DFT results

Within r2SCAN, trigonal Sn2Co2ZrLa in P-3m1 (remark: without LO-TO splitting) is found to have a highest phonon wavenumber at q = 0 (without LO–TO splitting) of 216 cm-1. monoclinic Sn2K2S5 in C2/c was studied in r2SCAN+rVV10 (remark: without LO-TO splitting), where its highest phonon wavenumber at q = 0 (without LO–TO splitting) equals 360 cm-1. Sr2CaAs2 in Ibam was studied in r2SCAN+rVV10 (remark: without LO-TO splitting), where its highest phonon wavenumber at q = 0 (without LO–TO splitting) equals 283 cm-1. Within r2SCAN+U, monoclinic potassium tetrafluorocobaltate(II) in C2/m (remark: without LO-TO splitting) is found to have a highest phonon wavenumber at q = 0 (without LO–TO splitting) of 456 cm-1. Within rVV10, monoclinic C5H8F4N2O in C2/c (remark: without LO-TO splitting) is found to have a highest phonon wavenumber at q = 0 (without LO–TO splitting) of 3038 cm-1. orthorhombic CuCe2O4 in Cmce was studied in MACE-MPA-0 (machine-learned potential) (remark: without LO-TO splitting), where its highest phonon wavenumber at q = 0 (without LO–TO splitting) equals 521 cm-1. Au6LiAg in Cmmm was studied in PET-MAD-S 1.6 (machine-learned potential) (remark: without LO-TO splitting), where its highest phonon wavenumber at q = 0 (without LO–TO splitting) equals 273 cm-1. Within r2SCAN, tetragonal CuAgLa2O2Se2 in P-4m2 (remark: has imaginary modes; without LO-TO splitting) is found to have a highest phonon wavenumber at q = 0 (without LO–TO splitting) of 439 cm-1. Within r2SCAN, β-tellurium trioxide (remark: without LO-TO splitting) is found to have a highest phonon wavenumber at q = 0 (without LO–TO splitting) of 860 cm-1. Within PBEsol, rhombohedral AgF2H in R-3m (remark: without LO-TO splitting) is found to have a highest phonon wavenumber at q = 0 (without LO–TO splitting) of 1578 cm-1. tetragonal InAg2Rh3 in P4/mmm was studied in SevenNet-0 (machine-learned potential) (remark: without LO-TO splitting), where its highest phonon wavenumber at q = 0 (without LO–TO splitting) equals 180 cm-1. Within r2SCAN, rhombohedral In2ZnSiO6 in R-3 (remark: without LO-TO splitting) is found to have a highest phonon wavenumber at q = 0 (without LO–TO splitting) of 740 cm-1. monoclinic Ti2HfO6 in C2/m was studied in r2SCAN (remark: has imaginary modes; without LO-TO splitting), where its highest phonon wavenumber at q = 0 (without LO–TO splitting) equals 809 cm-1. Within rVV10, orthorhombic Sn2STe in Pmn21 (in the unit cell of Ge2STe) (remark: without LO-TO splitting) is found to have a highest phonon wavenumber at q = 0 (without LO–TO splitting) of 244 cm-1. Within HSE06, tetragonal Pt2NbMg in P4/mmm (remark: without LO-TO splitting) is found to have a highest phonon wavenumber at q = 0 (without LO–TO splitting) of 298 cm-1. tetragonal AlPt2MgCa in I-4m2 was studied in PET-OMAD-S (machine-learned potential) (remark: without LO-TO splitting), where its highest phonon wavenumber at q = 0 (without LO–TO splitting) equals 334 cm-1.